First-principles data

r2SCAN with HSE06 band edges gives a H interstitial defect in GaVO4 in #12 a zero phonon line (hole capture at charge 0) of 2.65 eV, a relaxation energy (hole capture at charge 0) of 0.88 eV, an emission peak if radiative (hole capture at charge 0) of 1.78 eV and an emission width at 300 K (hole capture at charge 0) of 0.62 eV.
r2SCAN with HSE06 band edges gives Mn on Zn's site in ZnBeGe2N4 in I-4 a zero phonon line (electron capture at charge +1) of 2.60 eV, a relaxation energy (electron capture at charge +1) of 0.58 eV, a mean phonon energy (electron capture at charge +1) of 78 meV, a lower bound on the Huang Rhys factor (electron capture at charge +1) of 7.4 and an emission peak if radiative (electron capture at charge +1) of 2.02 eV.
r2SCAN with HSE06 band edges predicts that a S-on-P substitution in YZnPO in #166 (remark: further charges may be stable) has a zero phonon line (hole capture at charge -1) of 1.78 eV, a relaxation energy (hole capture at charge -1) of 0.85 eV, a mean phonon energy (hole capture at charge -1) of 23 meV, a lower bound on the Huang Rhys factor (hole capture at charge -1) of 37.0, a classical barrier to nonradiative capture (hole capture at charge -1) of 0.25 eV and an emission peak if radiative (hole capture at charge -1) of 0.92 eV.
r2SCAN+rVV10 with HSE06 band edges gives Ta on Mo's site in MoO3-II in P21/m (remark: further charges may be stable) a zero phonon line (electron capture at charge 0) of 1.87 eV, a relaxation energy (electron capture at charge 0) of 1.04 eV, a mean phonon energy (electron capture at charge 0) of 68 meV, a lower bound on the Huang Rhys factor (electron capture at charge 0) of 15.3, a classical barrier to nonradiative capture (electron capture at charge 0) of 0.16 eV and an emission peak if radiative (electron capture at charge 0) of 0.83 eV.
r2SCAN with HSE06 band edges gives a Zr-on-Y substitution in YVO4 in #141 (remark: further charges may be stable) a zero phonon line (hole capture at charge 0) of 3.63 eV, a relaxation energy (hole capture at charge 0) of 1.01 eV, a mean phonon energy (hole capture at charge 0) of 76 meV, a lower bound on the Huang Rhys factor (hole capture at charge 0) of 13.3, a classical barrier to nonradiative capture (hole capture at charge 0) of 1.69 eV and an emission peak if radiative (hole capture at charge 0) of 2.62 eV.
r2SCAN+rVV10 with HSE06 band edges gives S vacancy in Ge4Se3S in P-1 a zero phonon line (hole capture at charge -1) of 0.81 eV, a relaxation energy (hole capture at charge -1) of 0.38 eV, a mean phonon energy (hole capture at charge -1) of 12 meV, a lower bound on the Huang Rhys factor (hole capture at charge -1) of 31.5, a classical barrier to nonradiative capture (hole capture at charge -1) of 0.12 eV and an emission peak if radiative (hole capture at charge -1) of 0.43 eV.
r2SCAN+rVV10 with HSE06 band edges predicts that interstitial O in ZnMoTeO6 in P21212 has a zero phonon line (electron capture at charge -1) of 2.19 eV, a relaxation energy (electron capture at charge -1) of 1.68 eV, a mean phonon energy (electron capture at charge -1) of 50 meV, a lower bound on the Huang Rhys factor (electron capture at charge -1) of 33.6 and a classical barrier to nonradiative capture (electron capture at charge -1) of 0.04 eV.
r2SCAN+rVV10 with HSE06 band edges predicts that an Ag antisite on the Ga site in Ag2GaAlTe4 in #82 (remark: further charges may be stable) has a zero phonon line (hole capture at charge -2) of 0.87 eV, a relaxation energy (hole capture at charge -2) of 0.06 eV, an emission peak if radiative (hole capture at charge -2) of 0.80 eV and an emission width at 300 K (hole capture at charge -2) of 0.13 eV.
r2SCAN with HSE06 band edges gives interstitial O in Na3Cd2AsO6 in C2/m a zero phonon line (electron capture at charge +1) of 1.96 eV, a relaxation energy (electron capture at charge +1) of 1.03 eV, an emission peak if radiative (electron capture at charge +1) of 0.93 eV and an emission width at 300 K (electron capture at charge +1) of 0.73 eV.
r2SCAN+rVV10 with HSE06 band edges predicts that a Te-site vacancy in TeSe in #1 (1a position with (x, y, z) = (0, 0, 0)) (remark: further charges may be stable) has a zero phonon line (electron capture at charge 0) of 0.69 eV, a relaxation energy (electron capture at charge 0) of 0.64 eV, a mean phonon energy (electron capture at charge 0) of 13 meV, a lower bound on the Huang Rhys factor (electron capture at charge 0) of 48.1 and a classical barrier to nonradiative capture (electron capture at charge 0) of 0.00 eV.
r2SCAN with HSE06 band edges predicts that a F-on-O substitution in B-Ta2O5 in #15 (Wyck. 8f, x/a = 0.11, y/b = 0.45, z/c = 0.97) (remark: further charges may be stable) has a zero phonon line (hole capture at charge 0) of 4.21 eV, a relaxation energy (hole capture at charge 0) of 0.61 eV, a mean phonon energy (hole capture at charge 0) of 85 meV, a lower bound on the Huang Rhys factor (hole capture at charge 0) of 7.2, a classical barrier to nonradiative capture (hole capture at charge 0) of 5.31 eV and an emission peak if radiative (hole capture at charge 0) of 3.60 eV.
r2SCAN with HSE06 band edges predicts that interstitial W in ZnWN2 in P63/mmc (remark: further charges may be stable) has a zero phonon line (hole capture at charge +1) of 0.55 eV, a relaxation energy (hole capture at charge +1) of 0.16 eV, a mean phonon energy (hole capture at charge +1) of 69 meV, a lower bound on the Huang Rhys factor (hole capture at charge +1) of 2.2, a classical barrier to nonradiative capture (hole capture at charge +1) of 0.25 eV and an emission peak if radiative (hole capture at charge +1) of 0.40 eV.